At the HSE06 + SOC level, trigonal AlCaHSi (space group P3m1, trigonal) shows a σ/τ at zero doping and T = 600 K of 0.0014 ×10¹⁸ per Ω m s and a σ/τ at zero doping and T = 900 K of 0.045 ×10¹⁸ per Ω m s. At the r²SCAN+rVV10 level, trigonal AlLaN₂ (112̄1) (space group P3₁21, trigonal) (remark: may be polar) shows a specific surface energy of 1.99 J/m2. At the r2SCAN meta-GGA level, triclinic Cl₂CsN₂O₆ (space group P1̄, triclinic) shows a V/N of 19.3 Å³ per atom. At the DFT (PBEsol) level, cubic Mg₃OSn (space group Pm3̄m, cubic) shows a lowest ω_opt(Γ) (< 0 if imaginary) of 157.1 cm⁻¹. At the r2SCAN meta-GGA level, orthorhombic CaIn₂Ni (space group Cmcm, orthorhombic) shows a real part of the dielectric function at 633 nm of 2.1 and an imaginary part of the dielectric function at 633 nm of 18. According to r²SCAN+rVV10, an I4/mcm ditantalum boride (001)/Pnma cesium lead bromide (010) stack has a shortest interatomic distance across the interface of 2.66 Å and an interface dipole of 0.12 eV. According to PET-MAD-S 1.6 (machine-learned potential), monoclinic C₄HfTaV₂ (space group C2/m, monoclinic) has a ΔHf of -0.74 eV per atom. At the r2SCAN meta-GGA level, tetragonal Ir₂PdZr (space group P4/mmm, tetragonal) shows a N(EF) of 0.61 per eV per atom.